{"formula": "Au3BaCa", "sg": "Cmcm", "xc": "r²SCAN", "density of states at the Fermi energy [per eV per atom]": 0.41}
{"formula": "Al2As5CuSiSn", "sg": "P1", "xc": "HSE06", "calculated smallest direct band-gap energy E_g,dir [eV]": 1.45, "calculated energy gap including spin-orbit interaction [eV]": 1.39}
{"formula": "Ba6I2STe3", "sg": "C2/m", "xc": "r²SCAN+rVV10", "electric field gradient V_zz at S [×10²¹ V/m²]": -0.71, "η of the EFG at S": 0.42, "magnitude of C_Q(S) [MHz]": 1.19, "highest ν_NQR(S) [MHz]": 0.611, "electric field gradient V_zz at I [×10²¹ V/m²]": -4.66, "η of the EFG at I": 0.00}
{"formula": "K2Pd3S6U", "sg": "Fmmm", "xc": "PBEsol+U", "highest polar longitudinal optical phonon frequency [cm^-1]": 353}
{"formula": "GeO16Si7", "sg": "Cmmm", "xc": "HSE06", "ΔH_f [eV atom⁻¹]": -2.61}
{"formula": "Ag4Dy3Sn4", "sg": "Immm", "xc": "r²SCAN", "bulk resistivity times mean free path along the axis where the product is largest [×10⁻¹⁶ Ω m²]": 67.0}
{"formula": "Cs2I6InLu", "sg": "P4/mmm", "case": "P4/mmm-type order, 67% pairs of dissimilar atoms", "xc": "PBEsol", "energy relative to the Fm-3m ordering [meV per atom]": 35.63}
{"formula": "Bi4Se7Si", "sg": "P-3m1", "case": "(0001) in-plane biaxial strain of -3%", "xc": "HSE06", "calculated E_g [eV]": 0.87}
{"formula": "Ti3WRu2", "sg": "P4/mmm", "xc": "r²SCAN", "shear modulus [GPa]": 97.8, "Young's modulus [GPa]": 256, "negative ratio of transverse to axial strain": 0.31, "density ρ [g/cm³]": 9.83, "hydrostatic bulk modulus [GPa]": 220, "universal anisotropy factor A_U": 0.06}
{"formula": "Be3S5SeZn3", "sg": "P3m1", "case": "(0001) in-plane biaxial strain of +1%", "xc": "r²SCAN", "calculated E_g (direct) [eV]": 2.910}
{"formula": "CoCu2Ni3Sn2", "sg": "Fmmm", "xc": "SevenNet-0 (machine-learned potential)", "remark": "without LO-TO splitting", "highest-frequency Γ mode without LO–TO splitting [cm^-1]": 247}
{"formula": "glassy Ga0.52Ge0.28Si0.2O1.74", "xc": "r²SCAN+rVV10", "remark": "a learned potential made the glass", "κ_min (Cahill-Pohl, 300 K) [W m-1 K-1]": 0.88, "high-temperature minimum thermal conductivity (Cahill model) [W m-1 K-1]": 0.97, "longitudinal sound speed c_L [km s⁻¹]": 4.66, "transverse sound velocity [km s⁻¹]": 2.61}